Computed values

We ran DFT (r2SCAN) on tetragonal MnRuO4 (No. 109) and found that its unit cell volume (Z = 4) is 237.4 Å³.